DFT results

When FrRbTl2Cl8 (space group I-4) is calculated with r2SCAN+rVV10, the centre of gravity of the occupied Cl 3p states with respect to the top of the valence band is -0.82 eV.
When Rb2KAlCl6 (space group Fm-3m) is calculated with r2SCAN+rVV10, the zz component of the Rb electric-field-gradient tensor in its principal axis system is 0.00 ×10²¹ V/m², the zz component of the K electric-field-gradient tensor in its principal axis system is 0.00 ×10²¹ V/m², the zz component of the Al electric-field-gradient tensor in its principal axis system is 0.00 ×10²¹ V/m², the zz component of the Cl electric-field-gradient tensor in its principal axis system is 9.47 ×10²¹ V/m², the EFG asymmetry (Cl) is 0.00 and the magnitude of the Cl quadrupole coupling constant is 18.7 MHz.
When ZnRh2Se4 (space group Fd-3m) is calculated with HSE06+SOC, the intrinsic thermopower at 600 K is -757 μV/K and the intrinsic thermopower at 900 K is -531 μV/K.
We ran r²SCAN on LaMgPt4 (space group F-43m) and found that its relative increase in electrical resistivity with temperature at room temperature is 0.34 % per K, its specific electrical resistance at 77 K is 7.5 uOhm cm, its resistivity of a 8 nm nanowire along the most favorable of the three axes at room temperature is 54 uOhm cm, its current-weighted MFP at room temperature is 4.8 nm, its transport relaxation time τtr (Drude model, 300 K) is 7.7 fs and its electronic thermal conductivity κe at room temperature estimated using the Wiedemann-Franz law is 22 W/(m K).
When wurtzite-stannite Cu2CdGeS4 (space group Pmn21) is calculated with r2SCAN+SOC (remark: The undoped crystal's own electrons and holes change the coefficient by 10 μV/K or more up to 10¹⁹ per cm³ at 900 K, and the second set's often at heavier doping and lower temperature too. Those values hang on the gap, and on giving electrons and holes the same relaxation time. r2SCAN usually makes a gap too narrow. HSE06 gives these bands a gap of 1.67 eV), the σ/τ at zero doping and T = 600 K is 0.0019 ×10¹⁸ per Ω m s and the σ/τ at zero doping and T = 900 K is 0.049 ×10¹⁸ per Ω m s.
When Fe5Ge2 (space group C2/m) is calculated with PBEsol, the mean spin polarization of the phonon-limited electrical conductivity is 83 %, the maximum current spin polarization in any direction (electron–phonon scattering only) is 88 %, the unsigned mean current spin polarisation with phonon scattering alone is 83 % and the phonon-limited electrical resistivity at room temperature in the lowest-resistivity direction is 26.78 uOhm cm.
When AsS2 (space group C2) is calculated with r2SCAN+rVV10 and r2SCAN, the C11 is 101 GPa, the C12 is 22.6 GPa, the C13 is 13.9 GPa, the C22 is 27.7 GPa, the C23 is 5.4 GPa and the C33 is 22.9 GPa.
When ScV3O9 (space group C2/c) is calculated with r²SCAN, the distance to the convex hull is 0.0 meV atom⁻¹, the E_coh per atom is 6.14 eV/atom and the D_calc is 2.66 g/cc.
We ran PET-OMat-S (machine-learned potential) on Sn6STe5 (space group P-3m1) and found that its lowest zone-center optical phonon frequency (negative if imaginary) is -45.27 cm^-1.
When Cu2CdO4 (space group I41/a) (at 300 K) is calculated with r²SCAN, the frequency below which phonons contribute 50% of κL is 63 cm^-1 and the frequency below which phonons contribute 90% of κL is 168 cm^-1.
We ran LDA on Cs2AuBi (space group Cmcm) (under biaxial strain of +1.5% in the (100) plane) and found that its theoretical smallest direct gap is 0.494 eV.
When EuAuIn4 (space group Cmcm) is calculated with r²SCAN, the plasma frequency is 3.84 eV, the root-mean-square Fermi velocity is 6.51 ×10⁵ m/s, the ρλ is 23.6 ×10⁻¹⁶ Ω m², the minimum unscreened plasma frequency is 3.49 eV, the ωp,max is 4.18 eV and the product of bulk resistivity and mean free path (ρ0λ) along the optimal axis is 21.3 ×10⁻¹⁶ Ω m².